Calculated properties

- Li2YScS4 (P2/m): PET-OMat-S (machine-learned potential) unit cell volume 153.8 Å³, number of formula units Z 1, volume per atom 19.22 Å³
- Nb2CN (Imm2, No. 44): r2SCAN meta-GGA volume of the unit cell 89.41 Å³, number of formula units Z 2, volume per atom 11.18 Å³
- chalcopyrite BeCN2 (I-42d, No. 122): r2SCAN+rVV10 volume of the unit cell (16 atoms) 97.28 Å³
- 2H-TaSe2 (P63/mmc): r2SCAN+rVV10 unit cell volume 133.6 Å³, number of formula units Z 2
- YMoSi (yttrium molybdenum silicide) (P4/nmm, No. 129): r2SCAN+rVV10 volume of the unit cell (Z = 2) 115.8 Å³
- Li4Al20O31 (R3): r2SCAN meta-GGA conventional cell volume (hexagonal axes, Z = 3) 1478 Å³, volume per atom 8.960 Å³
- Nb4NiSi (niobium nickel silicide) (P4/mcc, No. 124): DFT (PBEsol) unit-cell volume (12 atoms) 188.3 Å³
- LaPb intermetallic (I41/amd, No. 141): r2SCAN meta-GGA unit cell volume (8 atoms) 258.6 Å³
- Sb2SeS2 (C2/m, No. 12): r2SCAN+rVV10 conventional cell volume (20 atoms) 542.0 Å³, volume per atom 27.10 Å³
- InCu (P63/mmc): SOGGA conventional cell volume 72.27 Å³, number of formula units Z 2
- ScAsS2 (P1, No. 1): DFT (PBEsol) unit cell volume (Z = 2) 182.6 Å³, volume per atom 22.83 Å³
- Sc4Co3RuC8 (I-42m): HSE06 hybrid DFT unit-cell volume (Z = 2) 330.4 Å³, volume per atom 10.32 Å³
- In4NP2As (R3m, No. 160): DFT (PBE) unit-cell volume (hexagonal axes) 586.1 Å³, number of atoms in the cell 24, volume per atom 24.42 Å³
- V3W intermetallic (Fm-3m, No. 225): DFT-LDA conventional cell volume 212.6 Å³, number of formula units Z 4
- Co2NiPtCu4 (P4mm): revTPSS unit cell volume 92.18 Å³, number of formula units Z 1
- In2Ga3TlSb6 (indium gallium thallium antimonide) (Pmm2, No. 25): DFT (PBE) cell volume V 408.2 Å³, number of formula units Z 1, volume per atom 34.02 Å³
- HgBiO2 (P4mm): DFT (PBE) cell volume V 79.38 Å³, number of atoms in the cell 4, volume per atom 19.84 Å³
- Ga5PAs2Sb2 (Imm2, No. 44): r2SCANh cell volume V 486.3 Å³, number of atoms in the cell 20
- GeSbSe3 (R-3, No. 148): SevenNet-l3i5+D3(BJ) (machine-learned potential) cell volume V (hexagonal axes, 30 atoms) 776.2 Å³
- Hf3Co3Ge2Si (P-62m): PET-OMat-S (machine-learned potential) unit cell volume (9 atoms) 134.3 Å³, volume per atom 14.93 Å³
- CaZnAl intermetallic (P-6m2, No. 187): r2SCAN meta-GGA volume of the conventional unit cell 65.61 Å³, number of atoms in the cell 3
- CaCl2 (P42/mnm): r2SCAN meta-GGA cell volume V (Z = 2) 171.1 Å³, volume per atom 28.52 Å³
- LuPdPb (P63mc): r2SCAN meta-GGA unit cell volume 134.8 Å³, number of atoms in the cell 6, volume per atom 22.46 Å³
- Ag2HfSe3 (C2/m): DFT (PBEsol) conventional cell volume (Z = 4) 542.7 Å³